Calculated properties

r2SCAN run on Na4OsO5 (space group I4, No. 79) finished: electron mass (in the ab plane) = 3.8 m_e, electron mass (along c) = 16 m_e
r2SCAN+U run on Ba3Ho2Cu2PtO10 (space group C2/m, No. 12) finished: sizes of spin moments without 4f moments (with spin-orbit coupling, Cu) = 0.67 μB
r2SCAN run on Cd7HgS2Se6 (space group P3m1, No. 156), neutral missing cadmium atom (site 2 of 3), 32-site supercell finished: mean outward shift of the defect site's first shell of neighbours = -0.130 Å, largest shift of a host atom = 0.215 Å
r2SCAN+rVV10 run on PbY2I2 (space group P-3m1) finished: hole mass (in the ab plane) = 0.54 m_e, hole mass (along c) = 8.2 m_e
r2SCAN run on VNi6Rh2 (space group C2/m, No. 12) finished: volume = 12 Å³ per atom
HSE06 + spin-orbit coupling run on RhSbS (space group P213, No. 198) finished: undoped Seebeck coefficient (900 K) = 469 μV/K
OFR2 run on YSc4InN6 (space group Pm, No. 6), neutral missing nitrogen atom (next to 2 In, 3 Sc and 1 Y), supercell size: 24 atoms, reference: pure elements (remark: doubtful: it includes the strain energy of another functional's geometry) finished: formation energy = 2.7 eV
r2SCAN run on ordered Zr0.5Ti1.5Cu (space group P4mm, No. 99) finished: mean Bader basin volume (Zr) = 19.2 Å³, mean Bader basin volume (Cu) = 18.6 Å³